Calculated properties

Task: estimate the r2SCAN result for Pt2Te [P63/mmc].
Answer: unit cell volume 117.4 Å³ and number of atoms in the cell 6

Q: What does r2SCAN give for FeZr24W7N48 [Cm]?
A: The cell volume (160 atoms) is 1987 Å³.

Q: What does r2SCAN give for rhombohedral Al4C3?
A: The unit cell volume (hexagonal axes, Z = 3) is 240.4 Å³ and the volume per atom is 11.45 Å³.

Task: estimate the PBE result for In2AsSb [P-4m2].
Answer: unit cell volume 131.9 Å³ and number of formula units Z 1

Task: estimate the PBEsol result for Sr2FeMoS6 [Fm-3m].
Answer: volume of the unit cell 807.9 Å³ and number of atoms in the cell 40

Q: What does r2SCAN give for PtCo3Al4 [Im-3m]?
A: The cell volume V is 196.8 Å³ and the number of formula units Z is 2.

Q: What does r2SCAN give for KAlICl3 [P21/c]?
A: The cell volume is 813.1 Å³, the number of formula units Z is 4 and the volume per atom is 33.88 Å³.

Q: What does SevenNet-0 (machine-learned potential) give for V2MoW [Pmmm]?
A: The unit cell volume is 59.20 Å³ and the number of formula units Z is 1.